Computed values

| compound | symmetry | functional | result |
|---|---|---|---|
| In₄AuSbAs₄ | No. 44 | r2SCAN meta-GGA | cell volume (20 atoms) 575.5 Å³ |
| Sn₂Hg₂SSeTe₂ | No. 160 | PET-OMat-S (machine-learned potential) | cell volume (hexagonal axes) 668.0 Å³; number of formula units Z 3 |